Computed values

At the DFT-HSE06 level, a (010)-oriented surface of ScAlO3 (space group P21/m) (11.3 Å thick) shows an E_vac − E_CBM of 1.40 eV. At the DFT-HSE06 level, the (100) surface of Mg2CdZnO4 (space group I-42m) (4.7 Å film) shows an E_vac − E_CBM of 5.70 eV. At the DFT-r2SCAN level, a (0001)-oriented surface of SrRhTeO6 (space group P312) (terminated by a half layer of Sr, with 3 O beneath, from the bulk band edges) shows an E_vac − E_CBM of 3.13 eV. At the r2SCAN+rVV10 level, a (10-11)-oriented surface of BaSrAg2P2 (space group P-3m1) (terminated by a half layer of Sr, with Ag beneath, from the bulk band edges) shows an E_vac − E_CBM of 1.93 eV. According to r2SCAN+rVV10, a (110)-oriented surface of Ba4Ga4SnSe12 (space group P-421c) (Se-terminated, with Ga, Se and Se beneath, from the bulk band edges) has an E_vac − E_CBM of 3.79 eV. At the DFT-r2SCAN level, a (10-11)-oriented surface of VFe4AlSi2 (space group R-3m) (terminated by a half layer of Al, with Fe beneath, from the bulk band edges) shows an E_vac − E_CBM of 3.59 eV. At the DFT (LDA) level, a (110)-oriented surface of KVCl6 (space group F-43m) (17.0 Å thick) shows an E_vac − E_CBM of 6.50 eV. According to DFT-HSE06, a (10-1)-oriented surface of C10H12FeN6O2PdS4 (space group P-1) (H-terminated, with CN (out of CHN), N, 2 H, a half layer of C, 2 C, a half layer of H, H, C, N, CH (out of CHN) and HS beneath, from the bulk band edges) has an E_vac − E_CBM of 4.79 eV. At the DFT-HSE06 level, the (110) surface of BaAlF5 (space group P212121) (ending in half a plane of F over F, from the bulk band edges) shows an E_vac − E_CBM of 0.41 eV. At the DFT-HSE06 level, a (0001)-oriented surface of TlLuSe2 (space group R-3m) (terminated by a half layer of Tl, with Se beneath, from the bulk band edges) shows an E_vac − E_CBM of 2.15 eV. At the r2SCAN+U+rVV10 level, a (40-1)-oriented surface of FeNF2 (space group C2/m) (F-terminated, with Fe beneath, from the bulk band edges) shows an E_vac − E_CBM of 2.61 eV. According to DFT-r2SCAN, a (110)-oriented surface of chalcopyrite ZnSnN2 (ZnSnN2-terminated, with ZnSnN2 beneath, from the bulk band edges) has an E_vac − E_CBM of 5.26 eV. At the DFT-r2SCAN level, a (001)-oriented surface of KBrO4 (space group Pnma) (O-terminated, with O and K beneath, from the bulk band edges) shows an E_vac − E_CBM of 4.05 eV. At the r2SCAN+U level, the (11-1) surface of CaMnSi2O6 (space group C2/c) (ending in CaO over Si, from the bulk band edges) shows an E_vac − E_CBM of 1.02 eV. At the DFT-r2SCAN level, a (116)-oriented surface of La2MoO6 (space group I41/acd) (O-terminated, with 2 O beneath, from the bulk band edges) shows an E_vac − E_CBM of 3.42 eV. According to DFT-HSE06, a (10-1)-oriented surface of double perovskite Sr2MnMoO6 (space group P21/c) (O-terminated, with O and O beneath, from the bulk band edges) has an E_vac − E_CBM of 3.68 eV. According to DFT-r2SCAN, a (10-1)-oriented surface of CsLa(SO4)2 (space group P21/c) (terminated by Cs (out of CsLaO), with O, O, O, S, LaO (out of CsLaO) and 2 O beneath, from the bulk band edges) has an E_vac − E_CBM of 1.20 eV. At the DFT (LDA) level, a (100)-oriented surface of GaAlBAs3 (space group Imm2) (7.5 Å thick) shows an E_vac − E_CBM of 4.82 eV. At the rVV10 level, an isolated sheet of Sb2AsS2 (space group C2/m) (1 ML) shows an E_vac − E_CBM of 3.68 eV. According to r2SCAN+rVV10, the (131) surface of MgSn5Te6 (space group C2/m) (ending in Te over MgSn5Te4, from the bulk band edges) has an E_vac − E_CBM of 3.79 eV. At the r2SCAN+rVV10 level, a (001)-oriented surface of CHKN2 (space group P212121) (H-terminated, with CNH beneath, from the bulk band edges) shows an E_vac − E_CBM of 0.57 eV. According to DFT-r2SCAN, a (110)-oriented surface of BaZnF4 (space group Cmc21) (F-terminated, with Ba beneath, from the bulk band edges) has an E_vac − E_CBM of 0.93 eV. At the DFT-HSE06 level, a (001)-oriented surface of Mg2Cd3TeS4 (space group I-4m2) (terminated by a half layer of Te, with Cd beneath, from the bulk band edges) shows an E_vac − E_CBM of 4.85 eV. According to r2SCAN+U, a (100)-oriented surface of MoO(SO4) (space group P-1) (S-terminated, with O beneath, from the bulk band edges) has an E_vac − E_CBM of 4.39 eV. According to r2SCAN+rVV10, a (100)-oriented surface of Al(OH)2Br·2H2O (space group C2/c) (terminated by a half layer of H, with a half layer of H and O beneath, from the bulk band edges) has an E_vac − E_CBM of 1.12 eV. At the DFT-r2SCAN level, a (110)-oriented surface of Gd11Y5O24 (space group C2) (YO3-terminated, with 2 Gd beneath, from the bulk band edges) shows an E_vac − E_CBM of 0.70 eV. At the GAM level, a (100)-oriented surface of Ga2AlN2P (space group Imm2) (6.8 Å thick) shows an E_vac − E_CBM of 3.57 eV. According to DFT-r2SCAN, the (001) surface of Ba2InIrO6 (space group C2/m) (ending in half a plane of In over O, from the bulk band edges) has an E_vac − E_CBM of 4.12 eV. At the DFT-HSE06 level, the (110) surface of MgAlCrO4 (space group Imma) (ending in half a plane of Mg over AlCrO4, from the bulk band edges) shows an E_vac − E_CBM of 1.12 eV. At the r2SCAN+D3(BJ) level, an isolated sheet of BiSbSeTe2 (space group Cm) (2 layers thick) (remark: doubtful) shows an E_vac − E_CBM of 4.40 eV. At the DFT-HSE06 level, a (001)-oriented surface of Tl3PS4 (space group Pnma) (Tl-terminated, with S, 2 S (out of PS2), P (out of PS2) and 2 Tl beneath, from the bulk band edges) shows an E_vac − E_CBM of 3.13 eV. At the DFT-r2SCAN level, the (100) surface of K2AgAuS2 (space group C2/m) (12.1 Å film) shows an E_vac − E_CBM of 1.95 eV.